crystal  space group  system  theory  result
AlAgY2  P4/mmm, #123  -  DFT-r2SCAN  ΔH_f -0.38 eV/atom
Sc2C  R-3m, #166  -  DFT-r2SCAN  L* 66; CIELAB red-green coordinate a* 2; b* (CIELAB color) 10; CIELAB chroma C* 11
Au5Ni14Li  I4/m, #87  -  DFT-PBEsol  near-Fermi-level density of states (DOS, window half-width ≈ 0.4 eV) 1.412 states/eV per atom; spin polarization ratio near the Fermi energy -53.32 %; largest atomic spin magnetic moment 0.519 Bohr magnetons
ordered Ga0.25Al0.75Sb  P-43m, #215  missing Sb atom, in the growth regime where the defect forms most readily  r²SCAN+rVV10 with HSE06 band edges  E_form at the VBM (q = -3) 6.33 eV
Ba2CoRuO6  C2/m  -  r²SCAN+U  pressure coefficient of the band gap dE_g/dP 3.5 meV/GPa; calculated change in band gap per unit volumetric strain -0.43 eV; calculated hydrostatic deformation potential of the lowest direct gap (dE/d ln V) -0.47 eV; slope of ln(magnetic moment) vs. ln(volume) 0.26; bulk modulus 122 GPa
rhombohedral AlBiO3  R3c, #161  -  DFT-r2SCAN  frequency of the strongest IR mode 127 cm-1; IR intensity of the most intense mode 1297 km/mol; total intensity of the IR-active modes 5258 km/mol; max. polar LO freq. 685 cm-1
Zn6Ca5Sr  Cmmm, #65  -  DFT-r2SCAN  imaginary dielectric function ε_2 (interband only) at 0.5 eV 61; imaginary dielectric function ε_2 (interband only) at 0.75 eV 18; imaginary dielectric function ε_2 (interband only) at 1 eV 9.1; imaginary dielectric function ε_2 (interband only) at 1.25 eV 6.1; imaginary dielectric function ε_2 (interband only) at 1.5 eV 4.9; imaginary dielectric function ε_2 (interband only) at 2 eV 11
MnHoPS  P4/nmm, #129  -  r²SCAN+rVV10  ρ 5.53 g/cm3; E_compound − E_competing phases 140 meV atom⁻¹; total DOS at the Fermi energy 0.20 per eV per atom
Pd12MnCr3  P4/mmm, #123  -  DFT-r2SCAN  average Bader charge of Cr 1.02 e; average Bader charge of Mn 0.99 e; average Bader charge of Pd -0.34 e
C10H8CaO11Zn  P2/c, #13  -  DFT-HSE06  calculated smallest valence-to-conduction band separation at the same k-point 4.06 eV; calculated fundamental gap including spin–orbit effects 4.00 eV
BeSiN2  I-42d, #122  -  DFT-HSE06  calculated band-gap energy 6.28 eV
Co13Ni3  Amm2  -  DFT-r2SCAN  3d-projected electron count per Co site in the occupied bands 7.8; normalized first moment of the occupied Co 3d projected density of states about E_F -2.80 eV; 3d-projected electron count per Ni site in the occupied bands 8.8; normalized first moment of the occupied Ni 3d projected density of states about E_F -2.50 eV